Q: What does r2SCAN give for monoclinic TlScSiS4 (space group P2_1/m, No. 11)?
A: The minimum Si–S interatomic distance is 2.10 angstrom, the minimum Sc–S interatomic distance is 2.56 angstrom and the minimum Tl–S interatomic distance is 3.07 angstrom.